{"formula": "tetragonal ZrO2", "case": "Al_{i}", "xc": "r²SCAN, against HSE06's band edges", "deepest defect level measured from the nearest band edge [eV]": 0.85}